As measured, BiI3 (R-3) has a band gap of 1.78 eV (rhombohedral, indirect). r2SCAN0 predicts that rhombohedral BiI<sub>3</sub> (on the r2SCAN+rVV10 structure) has a calculated band gap of 3.93 eV.
r2SCAN gives crystalline HfZrC2 on amorphous HfO2 with 7 O/nm² between them (remark: a learned potential made the glass; this method failed its lab check) an effective gate work function φ<sub>m</sub>,eff of 3.612 eV.
HSE06 predicts that the C<sub>O</sub>-C<sub>O</sub> associate in baddeleyite (ZrO<sub>2</sub>) (remark: C_O–C_O(+6) may not be converged; a level of C_O–C_O may be missing) has a metastable ε(7+/6+) − E<sub>v</sub> of 0.36 eV, a metastable E<sub>c</sub> − ε(7+/6+) of 4.84 eV, a metastable ε(6+/5+) − E<sub>v</sub> of 2.42 eV and a metastable E<sub>c</sub> − ε(6+/5+) of 2.79 eV.
r2SCAN+rVV10 gives Ta<sub>0.55</sub>La<sub>0.18</sub>Nb<sub>0.16</sub>Hf<sub>0.11</sub>O<sub>2.26</sub> glass (remark: a learned potential made the glass) a specific mass of 7.17 g/cm³.